formula; theory; remark; result; measured
Sb2Te(0001)/rhombohedral Al2O3(0001) contact; r2SCAN+rVV10 with HSE06 band edges; this method failed a lab check: a barrier's change between two metals on one substrate; "n-type SBH 4.61 eV; p-type SBH 3.58 eV"; -
Mo2C(111)/monoclinic HfO2(111) contact; r2SCAN+rVV10 with HSE06 band edges; this method failed a lab check: a barrier's change between two metals on one substrate; "n-type SBH 1.45 eV; p-type SBH 4.22 eV"; -
TaPt2 on AlGaSb2(001); r2SCAN with HSE06 band edges; this method failed its lab check; "n-type SBH 0.51 eV; p-type SBH 0.33 eV"; -
Ag(111) on zinc blende-structured BAs(110); r2SCAN+rVV10 with HSE06 band edges; -; n-type SBH 1.54 eV; -
Ca/Si(110); r2SCAN with HSE06 band edges; -; "n-type SBH 0.568 eV; p-type SBH 0.551 eV"; Ca on Si: Schottky barrier for electrons = 0.4 eV (300 K, n-type, highest reported value)
single-layer GaTe in contact with VS2; r2SCAN+rVV10 with HSE06 band edges; this method failed a lab check: a barrier's change between two contacts, against spectra; "n-type SBH 1.61 eV; p-type SBH 0.517 eV"; -
NiB(010)/As2S3(010) contact; r2SCAN+rVV10 with HSE06 band edges; this method failed a lab check: a barrier's change between two metals on one substrate; "n-type SBH 1.46 eV; p-type SBH 1.24 eV"; -
Au(100)/Ba3In2O6(001) contact; r2SCAN+rVV10 with HSE06 band edges; this method failed a lab check: a barrier's change between two metals on one substrate; "n-type SBH 0.102 eV; p-type SBH 2.01 eV"; -
LaTe(100)/BP(110) contact, coincidence cell 2; r2SCAN+rVV10 with HSE06 band edges; this method failed a lab check: a barrier's change between two metals on one substrate; "n-type SBH 0.983 eV; p-type SBH 0.968 eV"; -
ErSi/AlSb(110); r2SCAN with HSE06 band edges; "this method failed a lab check: a barrier's change between two contacts on one III–V crystal; this method failed a lab check: a barrier's change between two nitrides or other such compounds on Si or Ge; 4f levels left out"; "n-type SBH 0.81 eV; p-type SBH 0.76 eV"; -
Pt(111)/CaWO4(112) contact, coincidence cell 2; r2SCAN+rVV10 with HSE06 band edges; this method failed a lab check: a barrier's change between two metals on one substrate; "n-type SBH 2.16 eV; p-type SBH 3.42 eV"; -
VSi2/Si(100), with Ag segregated at the interface; r2SCAN with HSE06 band edges; this method failed its lab check; "n-type SBH 0.60 eV; p-type SBH 0.52 eV"; -
CuMnAs(110)/4H SiC(0001)A contact; r2SCAN+rVV10 with HSE06 band edges; this method failed a lab check: a barrier's change between two metals on one substrate; "n-type SBH 1.59 eV; p-type SBH 1.55 eV"; -
Gd2BiO2(001)/SrZnF4(001) contact; r2SCAN+rVV10 with HSE06 band edges; "this method failed a lab check: a barrier's change between two metals on one substrate; 4f levels left out"; "n-type SBH 2.09 eV; p-type SBH 5.57 eV"; -
Sn(100) on rock salt-structured SrO(001); r2SCAN+rVV10 with HSE06 band edges; -; n-type SBH 1.91 eV; -
PtSi/Si(100), with Au segregated at the interface; r2SCAN with HSE06 band edges; this method failed its lab check; "n-type SBH 0.80 eV; p-type SBH 0.32 eV"; -
I41/amd YSi2(001) on P-3m1 BaMg2P2(10-11); r2SCAN+rVV10 with HSE06 band edges; this method failed a lab check: a barrier's change between two metals on one substrate; "n-type SBH 0.40 eV; p-type SBH 1.35 eV"; -
Pnma PdSi(011) on P-4m2 Si3Ge(110) [diamond structure (100)]; r2SCAN+rVV10 with HSE06 band edges; this method failed a lab check: a barrier's change between two metals on one substrate; "n-type SBH 0.54 eV; p-type SBH 0.29 eV"; -
Er3Si5/Ge(111); r2SCAN with HSE06 band edges; 4f levels left out; "n-type SBH 0.247 eV; p-type SBH 0.406 eV"; -
HfSi/Cd2SeTe(001); r2SCAN with HSE06 band edges; "this method failed a lab check: a barrier's change between two contacts on one III–V crystal; this method failed a lab check: a barrier's change between two nitrides or other such compounds on Si or Ge"; "n-type SBH 0.23 eV; p-type SBH 0.87 eV"; -
Cu(001) on KBr(001) (rock salt structure); r2SCAN+rVV10 with HSE06 band edges; -; n-type SBH 2.22 eV; -
Al(110)/BeTe(110) contact; r2SCAN+rVV10 with HSE06 band edges; this method failed a lab check: a barrier's change between two metals on one substrate; "n-type SBH 1.45 eV; p-type SBH 0.930 eV"; -
ZrSi2 on CdS(000-1); r2SCAN with HSE06 band edges; "this method failed a lab check: a barrier's change between two contacts on one III–V crystal; this method failed a lab check: a barrier's change between two nitrides or other such compounds on Si or Ge"; "n-type SBH 0.13 eV; p-type SBH 2.03 eV"; -
Cu(110)/CdSnP2(101) contact, coincidence cell 3; r2SCAN+rVV10 with HSE06 band edges; this method failed a lab check: a barrier's change between two metals on one substrate; "n-type SBH 0.404 eV; p-type SBH 0.795 eV"; -
Mo3Si/Si(111), with Ga segregated at the interface; r2SCAN with HSE06 band edges; this method failed its lab check; "n-type SBH 0.48 eV; p-type SBH 0.64 eV"; -
Cr(110)/Si2N2O(110) contact; r2SCAN+rVV10 with HSE06 band edges; this method failed a lab check: a barrier's change between two metals on one substrate; "n-type SBH 3.78 eV; p-type SBH 2.87 eV"; -
Bi/CdS(10-10); r2SCAN with HSE06 band edges; "this method failed a lab check: a barrier's change between two contacts on one III–V crystal; this method failed a lab check: a barrier's change between two nitrides or other such compounds on Si or Ge"; "n-type SBH 0.57 eV; p-type SBH 1.60 eV"; -
Al(110)/Ba3P4(010) contact; r2SCAN+rVV10 with HSE06 band edges; this method failed a lab check: a barrier's change between two metals on one substrate; "n-type SBH 0.637 eV; p-type SBH 0.433 eV"; -
Au(111) on Hf-terminated orthorhombic perovskite-structured SrHfO3(010); r2SCAN+rVV10 with HSE06 band edges; -; n-type SBH 3.33 eV; -
ErSb/In2AsP(001); r2SCAN with HSE06 band edges; "this method failed a lab check: a barrier's change between two contacts on one III–V crystal; this method failed a lab check: a barrier's change between two nitrides or other such compounds on Si or Ge; 4f levels left out"; "n-type SBH -0.560 eV; p-type SBH 1.31 eV"; -
Ni(111) on NaTaO3(120) (orthorhombic perovskite structure); r2SCAN+rVV10 with HSE06 band edges; -; n-type SBH 0.50 eV; -
Sr0.7Si0.3O1.3/GaN gate stack; r2SCAN with hybrid band edges; "a learned potential made the glass; this method failed a lab check: barrier for electrons"; electron barrier from GaN into Sr0.7Si0.3O1.3 1.974 eV; -